Formula & Space group & System & Theory & Remark & Result \\
\hline
Ge6Si5C3 & Cm & -2% uniaxial strain along [001] & SevenNet-0 (machine-learned potential) & doubtful: it relaxed to a cell whose proportions differ from the given one's by over 8% & elastic strain energy 1.615 meV per atom; σ_uniaxial (tensile > 0) -1.550 GPa \\
cadmium tin selenide Cd3SnSe4 & I-42m, #121 & +1% uniaxial strain along [100] & r²SCAN+D3(BJ) & - & elastic strain energy 0.145 meV per atom; σ_uniaxial (tensile > 0) 0.155 GPa \\
rubidium sodium indium fluoride Rb2NaInF6 & I4/m, #87 & +3.6% biaxial strain in the (110) plane & BLYP+D3(BJ) & doubtful & elastic strain energy 10.23 meV per atom; avg. in-plane stress (+ = tension) 2.548 GPa \\
CaAg3Ga2 & Cmmm & +2% biaxial strain in the (001) plane, other dimensions held & r²SCAN & doubtful & elastic strain energy 7.595 meV per atom \\
barium lead fluoride Ba2PbF6 & Immm, #71 & +0.8% biaxial strain in the (010) plane & GGA-PBEsol & - & elastic strain energy 0.750 meV per atom; avg. in-plane stress (+ = tension) 0.809 GPa \\
Nb7Cu intermetallic & I4/mmm, #139 & +1.8% shear strain between [001] and [100] & GFN1-xTB (tight binding) & - & elastic strain energy 0.886 meV per atom; shearing stress 0.849 GPa \\
lithium samarium palladium phosphide LiSmPd2P2 & P-3m1, #164 & -2.4% uniaxial strain along [1-100] & CHGNet 0.3.0 (machine-learned potential) & - & elastic strain energy 1.848 meV per atom; σ_uniaxial (tensile > 0) -1.529 GPa \\
Hf3BN2 & Immm, #71 & -1.5% biaxial strain in the (001) plane & CHGNet 0.3.0 (machine-learned potential) & - & elastic strain energy 5.222 meV per atom; avg. in-plane stress (+ = tension) -4.722 GPa \\
silver aluminum selenide AgAlSe2 & P-4m2, #115 & +3% biaxial strain in the (001) plane & PET-MAD-S 1.6 (machine-learned potential) & - & elastic strain energy 8.777 meV per atom; avg. in-plane stress (+ = tension) 1.866 GPa \\
silver copper indium selenide AgCuIn2Se4 & I-4, #82 & +4.5% shear strain between [001] and [100] & r²SCAN+D3(BJ)-ATM+SOC & - & elastic strain energy 4.036 meV per atom; shearing stress 1.115 GPa \\
lanthanum platinum iodide LaPtI & P-3m1, #164 & +1.5% biaxial strain in the (0001) plane & rev-vdW-DF2 & - & elastic strain energy 3.138 meV per atom; avg. in-plane stress (+ = tension) 1.100 GPa \\
Cs2K2Mg4SbAs3 & I4mm, #107 & +0.75% biaxial strain in the (001) plane & PET-OMAD-S (machine-learned potential) & - & elastic strain energy 0.533 meV per atom; avg. in-plane stress (+ = tension) 0.366 GPa \\
Ca5Pt4 intermetallic & C2/m, #12 & +0.75% biaxial strain in the (001) plane & SevenNet-0 (machine-learned potential) & - & elastic strain energy 0.469 meV per atom; avg. in-plane stress (+ = tension) 0.424 GPa \\
ordered PbSe0.25Te0.75 & P4/mmm, #123 & -1.5% biaxial strain in the (110) plane & GGA-PBEsol & - & elastic strain energy 6.337 meV per atom; avg. in-plane stress (+ = tension) -2.193 GPa \\
B20 RuGe & P213 & -1% uniaxial strain along [111] & r²SCAN & - & elastic strain energy 1.439 meV per atom; σ_uniaxial (tensile > 0) -3.096 GPa \\
ordered Sr0.25Ca0.75S & P4/mmm, #123 & +0.75% uniaxial strain along [110] & vdW-DF2 & - & elastic strain energy 0.479 meV per atom; σ_uniaxial (tensile > 0) 0.770 GPa \\
Pt5Ni2 intermetallic & I4/mmm, #139 & +0.5% uniaxial strain along [110] & MACE-MPA-0 (machine-learned potential) & - & elastic strain energy 0.158 meV per atom; σ_uniaxial (tensile > 0) 0.701 GPa \\
Ca2Al2Te5 & P-3m1 & +1.6% biaxial strain in the (0001) plane & PET-OMAD-S+D3(BJ) (machine-learned potential) & - & elastic strain energy 3.280 meV per atom; avg. in-plane stress (+ = tension) 1.040 GPa \\
Ba4PBiO & I4mm & +0.75% shear strain between [100] and [001] & SevenNet-l3i5+D3(BJ) (machine-learned potential) & - & elastic strain energy -0.984 meV per atom; shearing stress -0.173 GPa \\
SrLa2S2F4 & I4/mmm, #139 & +0.5% biaxial strain in the (001) plane & AM05 & - & elastic strain energy 0.284 meV per atom; avg. in-plane stress (+ = tension) 0.733 GPa \\
La2Y3PdPt intermetallic & P-1, #2 & +1.5% biaxial strain in the (001) plane, other dimensions held & PET-OMat-S (machine-learned potential) & - & elastic strain energy 4.002 meV per atom; avg. in-plane stress (+ = tension) 1.450 GPa \\
platinum sulfide PtS & P4_2/mmc, #131 & -2.4% biaxial strain in the (110) plane & GGA-PBEsol & - & elastic strain energy 9.620 meV per atom; avg. in-plane stress (+ = tension) -3.416 GPa \\